We ran PET-OMAD-S (machine-learned potential) on Al₅P₂As₂Bi (R3m) and found that its unit-cell volume (hexagonal axes) is 699.3 Å³ and its number of atoms in the cell is 30.
We ran PET-OMat-S (machine-learned potential) on TaWIrPt₅ (Amm2) and found that its unit-cell volume is 249.3 Å³ and its number of atoms in the cell is 16.
We ran LDA on Pd₂GaAl₂ (P3̄m1) and found that its unit-cell volume is 77.46 Å³ and its number of atoms in the cell is 5.
When Ni₈GeSi₇ (Pm) is calculated with PBEsol, the unit-cell volume (16 atoms) is 191.7 Å³.
When rutile-type manganous fluoride is calculated with r²SCAN+D4, the unit-cell volume is 77.52 Å³ and the number of formula units Z is 2.
We ran PET-OMat-S (machine-learned potential) on ZrIr2Fe (P4/mmm) and found that its unit-cell volume is 59.89 Å³ and its number of atoms in the cell is 4.
We ran r²SCAN+D3(BJ) on ScBiH₂ClI₃ (P3m1) and found that its unit-cell volume (Z = 2) is 386.5 Å³.
When TaWO₄ (Cmmm) is calculated with PBE, the unit-cell volume is 140.1 Å³, the number of atoms in the cell is 12 and the volume per atom is 11.67 Å³.
When Bi2Te3 (Pnma) is calculated with optB86b-vdW, the unit-cell volume is 689.8 Å³, the number of formula units Z is 4 and the volume per atom is 34.49 Å³.
When BaPtSc₂S₆ (P1̄) is calculated with r²SCAN+rVV10, the unit-cell volume (Z = 2) is 507.6 Å³.
When Ca₂Ti₂O₅ (P4/mmm) is calculated with LDA, the unit-cell volume is 103.8 Å³ and the number of atoms in the cell is 9.
When CuO2 (Pbca) is calculated with r²SCAN+U+rVV10, the unit-cell volume is 115.3 Å³ and the number of formula units Z is 4.
When KAgReBrCl₅ (P1) is calculated with PBEsol, the unit-cell volume is 253.6 Å³, the number of atoms in the cell is 9 and the volume per atom is 28.18 Å³.
We ran optB88-vdW on YVN₂ (R3̄m) and found that its unit-cell volume (hexagonal axes, Z = 3) is 135.7 Å³ and its volume per atom is 11.31 Å³.
We ran PBE on Sr₂HfSnO₆ (P4/m) and found that its unit-cell volume is 139.6 Å³ and its number of formula units Z is 1.
When MgSiN₂ (magnesium silicon nitride) (P3m1) is calculated with MACE-MPA-0 (machine-learned potential), the unit-cell volume is 44.13 Å³ and the number of atoms in the cell is 4.
We ran r2SCAN on Pd8Ge2Bi (C2/m) and found that its unit-cell volume (22 atoms) is 354.6 Å³.
When La₃Al₄Si₆ (P3̄m1) is calculated with r2SCAN, the unit-cell volume is 282.9 Å³ and the number of formula units Z is 1.
We ran HISS on AgNb3O8 (C2/c) and found that its unit-cell volume is 594.7 Å³, its number of formula units Z is 4 and its volume per atom is 12.39 Å³.
When Ba₂SiSe₄ (P2₁/m) is calculated with r2SCAN, the unit-cell volume (Z = 2) is 431.9 Å³.
We ran r2SCAN on KAs₄O₆Br (P6/mmm) and found that its unit-cell volume (12 atoms) is 216.9 Å³ and its volume per atom is 18.07 Å³.
When MgNi₂Bi (P4̄) is calculated with r²SCAN+rVV10, the unit-cell volume (36 atoms) is 608.8 Å³ and the volume per atom is 16.91 Å³.
When NiAu₃In (I4mm) is calculated with PBEsol, the unit-cell volume is 164.6 Å³ and the number of formula units Z is 2.
We ran PBEsol on In₃GaP₄ (P4̄m2) and found that its unit-cell volume is 191.9 Å³ and its number of formula units Z is 1.
We ran PBEsol on Ca₃MgN (Pm3̄m) and found that its unit-cell volume is 121.4 Å³, its number of atoms in the cell is 5 and its volume per atom is 24.28 Å³.
We ran r²SCAN+rVV10 on TiW4Se10 (P-3m1) and found that its unit-cell volume is 314.5 Å³ and its number of atoms in the cell is 15.
When Y₂GeMoS₈ (I4̄m2) is calculated with PET-OMat-S (machine-learned potential), the unit-cell volume (24 atoms) is 606.9 Å³ and the volume per atom is 25.29 Å³.
We ran r²SCAN+U on Zn₄MnO₅ (I4̄m2) and found that its unit-cell volume is 724.2 Å³ and its number of atoms in the cell is 60.
We ran PBE on PdSb (palladium monoantimonide) (F4̄3m) and found that its unit-cell volume (8 atoms) is 217.1 Å³.
We ran r2SCAN on Sr₂Pd₆As₃ (P6̄2m) and found that its unit-cell volume is 213.8 Å³, its number of atoms in the cell is 11 and its volume per atom is 19.44 Å³.
When Rb₂UF₆ (dirubidium uranium hexafluoride) (P6̄2m) is calculated with PBEsol, the unit-cell volume is 148.9 Å³ and the number of formula units Z is 1.
When BiScS₃ (R3c) is calculated with r²SCAN+rVV10, the unit-cell volume (hexagonal axes) is 709.8 Å³ and the number of atoms in the cell is 30.